formula  space group  case  theory  result
VMoP2  Pmc21  m/n superlattice, m = 2, n = 2  PBEsol+DMFT  maximum long-time d-shell magnetic moment in the paramagnetic phase 0.171 μB; largest unscreened (instantaneous) d-shell local moment 1.825 μB; quasiparticle mass renormalisation 1.175
Pd2Cu  I4/mmm  -  PBEsol+DMFT  maximum long-time d-shell magnetic moment in the paramagnetic phase 0.066 μB; largest unscreened (instantaneous) d-shell local moment 0.638 μB; quasiparticle mass renormalisation 1.090
TaRuAu  I4mm  (110) slab, 7.0 Å thick  PBEsol+DMFT  maximum long-time d-shell magnetic moment in the paramagnetic phase 0.139 μB; largest unscreened (instantaneous) d-shell local moment 1.518 μB; quasiparticle mass renormalisation 1.099
YRhTe  F-43m  -  PBEsol+DMFT  maximum long-time d-shell magnetic moment in the paramagnetic phase 0.026 μB; largest unscreened (instantaneous) d-shell local moment 1.094 μB
Mg2VO3  Immm  under uniaxial strain of -1% in the [010] direction  PBEsol+DMFT  maximum long-time d-shell magnetic moment in the paramagnetic phase 2.906 μB; largest unscreened (instantaneous) d-shell local moment 2.982 μB
Cu2Cr3SbS8  R-3m  neutral vacant copper site (Vac_{Cu}), 28-atom supercell  PBEsol+DMFT  maximum long-time d-shell magnetic moment in the paramagnetic phase 3.069 μB; largest unscreened (instantaneous) d-shell local moment 3.305 μB
Zr3Ti3MgSe2  P-62m  -  PBEsol+DMFT  maximum long-time d-shell magnetic moment in the paramagnetic phase 0.120 μB; largest unscreened (instantaneous) d-shell local moment 1.686 μB; quasiparticle mass renormalisation 1.116
Heusler Co2MnGa  -  under uniaxial strain of -1.6% in the [110] direction  PBEsol+DMFT  maximum long-time d-shell magnetic moment in the paramagnetic phase 3.207 μB; largest unscreened (instantaneous) d-shell local moment 3.436 μB
MnAu5Cu  P4/mmm  neutral Cu-on-Au antisite (11-fold site), 28-atom cell  PBEsol+DMFT  maximum long-time d-shell magnetic moment in the paramagnetic phase 4.004 μB; largest unscreened (instantaneous) d-shell local moment 4.074 μB
SrCuSe2  Cmcm  -  PBEsol+DMFT  maximum long-time d-shell magnetic moment in the paramagnetic phase 0.011 μB; largest unscreened (instantaneous) d-shell local moment 0.424 μB; quasiparticle mass renormalisation 1.005
Ni3In2Se2  R-3m  -  PBEsol+DMFT  maximum long-time d-shell magnetic moment in the paramagnetic phase 0.074 μB; largest unscreened (instantaneous) d-shell local moment 0.981 μB; quasiparticle mass renormalisation 1.306
NbGe2  I4/mmm  -  PBEsol+DMFT  maximum long-time d-shell magnetic moment in the paramagnetic phase 0.063 μB; largest unscreened (instantaneous) d-shell local moment 1.732 μB; quasiparticle mass renormalisation 1.076